First-principles data

Formula  Symmetry  System  Method  Result
BaGeF6  R-3m  As on Ge's site  r²SCAN with HSE06 band edges  0–0 transition energy for hole capture starting from charge state -1 5.07 eV; relaxation energy E_rel (hole capture, initial charge -1) 1.98 eV; average phonon energy for hole capture in charge state -1 52 meV; lower limit of the Huang-Rhys parameter for hole capture at q = -1 38.0; ΔEb (classical, nonradiative hole capture, q = -1) 1.20 eV; photoluminescence peak energy for radiative recombination of a valence-band hole with the defect in charge state -1 3.09 eV
FrNa2TaO4  I-42m  -  MS1  effective mass of electrons 0.49 m₀